formula	symmetry	case	theory	remark	result	observed
rhombohedral aluminum carbide	-	5 GPa	PET-OMAD-S (machine-learned potential)	-	bulk modulus K 179 GPa	Al4C3 (R-3m) at ambient pressure: bulk modulus 233 GPa
full-Heusler HfNi2Sn	Fm-3m	-	PET-OMAD-S (machine-learned potential)	-	longitudinal acoustic velocity (polycrystalline average) 4.408 km s⁻¹; transverse acoustic velocity vT in polycrystalline form 2.114 km s⁻¹; θD from the mean sound velocity 287.6 K	Debye temperature 280 K (Heusler)
ZnCd3Se4	Cm	-	Stillinger-Weber (force field)	-	Voigt–Reuss–Hill shear modulus 31.60 GPa; aggregate Young's modulus Y (VRH) 80.10 GPa; Γ-point frequency of the computational cell's topmost phonon branch 303.2 cm-1; energy relative to the composition-weighted average of CdSe and ZnSe in their P63mc forms 13.33 meV/atom; Poisson's ratio (Hill) 0.268; longitudinal acoustic velocity (polycrystalline average) 4.197 km s⁻¹	-
LiBiSn2Te4	C2/m	-	r²SCAN+rVV10	-	formation energy -0.44 eV per atom	-
PdPtCl6	P-1	-	HSE06	-	calculated direct band gap 1.27 eV	-
Li3As	Pm-3m	(111) surface, 11.4 Å film	LDA	-	density of states N(E) averaged over approximately EF ± 0.2 eV 0.415 states/eV per atom	-
CsSn2I4Cl	I4/mcm	-	r2SCAN	-	calculated bandgap 2.46 eV	-
HgW2Se4	P-3m1	-	HSE06	-	calculated bandgap 0.92 eV	-
FrCsSn2I6	Fm-3m	-	r²SCAN+rVV10	-	volume per atom 46.8 Å3/atom	-
HfSSe	C2/m	isolated sheet, number of layers: 2	PBE+D3(BJ)	-	surface electron affinity χ 5.17 eV	-
UVB4	Cmmm	-	r2SCAN	-	site magnetic moment (max.) 1.46 Bohr magnetons; μ0M 0.00 T; abs((N_↑ − N_↓)/(N_↑ + N_↓)) at EF 0.0 %; FM stabilisation energy against the most favourable competing order -80 meV per magnetic atom	-
NaCuCd3S4	R3m	-	r²SCANh	-	net spin moment 0.00 μB/atom	-
LiTiNS	P4/nmm	ISPIN = 1	r2SCAN	-	calculated bandgap 0.62 eV	-
AlWO4	C2/m	-	HSE06	-	net spin moment 0.00 μB/atom	-
AuZn3	P-6m2	-	WC	-	elastic constant C33 228.5 GPa; elastic constant C44 52.69 GPa; Poisson's ratio (Hill) 0.340; longitudinal acoustic velocity (polycrystalline average) 4.091 km s⁻¹; transverse acoustic velocity vT in polycrystalline form 2.013 km s⁻¹; θD from the mean sound velocity 274.2 K	-
Y2CH	I41/amd	-	r2SCAN	-	net spin moment 0.21 μB/atom	-
ZrBeB	Immm	-	PBEsol	-	ωln 35.0 meV; intrinsic London penetration depth 53 nm; ξ_clean 1027 nm; λ × mean-squared phonon energy 813 meV²	-
Ca7UP2	R-3m	-	r2SCAN	-	mass density 2.64 g/cm3; energy above the convex hull of competing phases 109 meV/atom; cohesive energy per atom 3.25 eV per atom; D(EF) 0.56 per eV per atom	-
KMnSb	P4/nmm	-	r2SCAN	-	splitting between the top two valence bands at the VBM 0.00 eV; minimum energy separation to the next conduction band for states near the CBM 0.00 eV; closest approach in energy of the top valence band to the next lower band around the VBM 0.00 eV	-
Ti3Ir2PdGa3	P-62m	-	phonons alone in r²SCAN, at 300 K	-	electron λ_mfp (300 K, r2SCAN) 3.7 nm	-
Cs2Li2FeO4	C2/m	-	r2SCAN	-	mass density 4.59 g/cm3; cohesive energy per atom 3.97 eV per atom	-
Ca7Fe2O10	R-3m	-	r²SCAN+U+rVV10	-	volume per atom 13.2 Å3/atom	-
GdCrNbN4	Amm2	-	r2SCAN	-	net spin moment 0.73 μB/atom	-
CaZr(BO3)2 (calcium zirconium borate)	R-3	-	r²SCAN, averaged at 300 K	-	⟨mh*⟩ 2.37 m0	-
BaYbCdSb2	Cmc21	-	r2SCAN	-	net spin moment 0.00 μB/atom	-
In2GaN3	I-4m2	-	PBE	-	formation energy -0.03 eV per atom	-
MgTi2Rh5Pd4	Pmm2	compare: mixture	LDA against the same mixture	-	LDA energy relative to the mixture of competing phases 24 meV/atom	-
NaMgF3 (sodium magnesium fluoride)	R3c	-	r²SCAN+U	-	mass density 3.05 g/cm3	NaMgF3 (orthorhombic perovskite (neighborite), Pnma): density 3.06 g/cm³
CaGeTe2	Pm	-	r²SCAN+rVV10	-	net spin moment 0.00 μB/atom	-
perovskite CaOsO3	-	-	r2SCAN	-	volume per atom 11.5 Å3/atom	-
NpNiB4	Cmmm	-	r2SCAN	the magnetic order is undecided	net spin moment 0.00 μB/atom	-
NaZnPO4 (sodium zinc phosphate)	I-4	-	PBEsol	-	mass density 3.26 g/cm3	-